Calculated properties

Task: estimate the PBEsol result for Ba2Al7Sn in P-4m2.
Answer: bulk modulus B0 53 GPa

Task: estimate the r²SCAN result for YGa3N4 in Cmc2_1.
Answer: mass per unit volume 5.99 g/cc, decomposition energy (negative if stable) 40 meV atom⁻¹ and cohesive energy (E_coh) 4.91 eV/atom

Q: What does r²SCAN+U give for Cs4CaNp3O12 in Im-3m?
A: The unsigned on-site spin magnetic moment (Np, w/ SOC) is 0.92 Bohr magnetons.

Q: What does r²SCAN with HSE06 band edges give for a Se-on-O antisite defect in lanthanum copper oxyselenide in P4/nmm (in the growth that favours it most)?
A: The defect formation energy at mid-gap is 3.06 eV.